{"formula": "Bi2Mg", "sg": "C2/m, No. 12", "xc": "Meep, on r2SCAN+rVV10", "WGP extinction ratio at 248 nm [dB]": 20.7, "TM transmittance of the wire-grid polarizer at 248 nm [%]": 50}
{"formula": "1T-TiS2", "case": "gap: HSE06, wavelength: 248, period: 100, width: 30, height: 150", "xc": "Meep, on r2SCAN with the gap of HSE06", "WGP extinction ratio at 248 nm [dB]": 38.9, "TM transmittance of the wire-grid polarizer at 248 nm [%]": 42}
{"formula": "Ga2Mn3O8", "sg": "C2/m, No. 12", "xc": "Meep, on r2SCAN+U with the gap of HSE06", "WGP extinction ratio at 248 nm [dB]": 17.6, "TM transmittance of the wire-grid polarizer at 248 nm [%]": 56}